Calculated properties

A Be-for-B substitution in B6 O18 Sr7 Zr1 (R-3) was studied in r2SCAN with HSE06 band edges, where its ZPL energy for electron capture by the 0 charge state equals 4.36 eV, its relaxation energy for electron capture in charge state 0 equals 1.40 eV, its mean energy of the phonons coupled to electron capture by a center of charge 0 equals 64 meV, its Huang–Rhys factor S (lower bound, electron capture, q = 0) equals 22.0, its classical nonradiative multiphonon (NMP) barrier for electron capture in charge state 0 equals 1.56 eV and its luminescence band maximum for radiative capture of an electron by the defect with charge 0 equals 2.96 eV.
Within r2SCAN, Rb3ThF7 (Cm) is found to have a ²²⁹Th NQCC of 384.1 MHz.
Cr1 Li1 S4 Sn1 (Imma) (at 300 K) was studied in r2SCAN, where its 3rd-order/2nd-order force ratio in percent for thermal displacements with classical statistics equals 17, its percent of heat-carrying phonon scattering due to four-phonon processes equals 5 and its 100 × κ_C/(κ_P + κ_C) equals 2.
Within r2SCAN, the (10-1) surface plane of Ba1 N10 Si7 (Pc) (outermost layer a half-occupied layer of Si, subsurface N) is found to have a work function of 6.0 eV.
The (100) surface of SrCaGa2N2 (P4mm) (ending in half a plane of CaGaN over SrGaN) was studied in r2SCAN, where its tensile surface stress τ averaged over in-plane directions equals 0.3 N/m.
The (110) surface plane of ordered AlAs0.5P0.5 (I-42d) (outermost layer Al2AsP, subsurface Al2AsP, from the bulk band edges) was studied in r2SCAN, where its surface ionisation energy equals 5.8 eV.
As on Si's site next to a vacancy of Si in 4H-SiC (P63mc) was studied in HSE06 (remark: As_Si–v_Si(0) can rearrange into a lower defect; As_Si–v_Si can rearrange into a lower defect; v_Si can rearrange into a lower defect), where its pair binding energy (E_F = E_v + E_g/2, isolated defects minus complex) equals 0.51 eV and its pair binding energy (neutral defects, isolated defects minus complex) equals 2.36 eV.
The (010) surface of Fe7Al12 (P-1) (ending in Al over Fe, Al, Al and FeAl) was studied in r2SCAN, where its work function equals 4.4 eV.
Ga3 Ge4 Sr2 Zn1 (P-4m2) was studied in r2SCAN, where its lightness (L*) equals 80, its a* coordinate in CIELAB color space equals 2, its b* (CIELAB color) equals -3 and its CIE 1976 a,b chroma equals 4.
A Zr-for-Ho substitution in Cu1 Ho1 S2 (Pnma) was studied in DD-RSH-CAM (remark: further charges may be stable; 4f levels left out), where its transition level ε(0/+1) measured from the VBM equals 2.09 eV, its transition level ε(0/+1) measured down from the CBM equals 0.95 eV, its transition level ε(−1/0) measured from the VBM equals 2.84 eV and its transition level ε(−1/0) measured down from the CBM equals 0.19 eV.
Within r2SCAN, Cs1 Li1 O4 S1 (F-43m) (on the lattice of CsLiSeO4) (remark: without LO-TO splitting) is found to have a top zone-centre optical mode of 1078 cm⁻¹.
Within r2SCAN, Ca2YSbO6 (R-3) is found to have a main component V_zz of the EFG tensor at Sb of -1.65 ×10²¹ V/m², an antimony electric field gradient (EFG) asymmetry parameter of 0.00, a magnitude of e²qQ/h at the Sb site of 21.6 MHz, a highest ν_NQR(Sb) of 6.49 MHz, a main component V_zz of the EFG tensor at O of 6.92 ×10²¹ V/m² and an oxygen electric field gradient (EFG) asymmetry parameter of 0.29.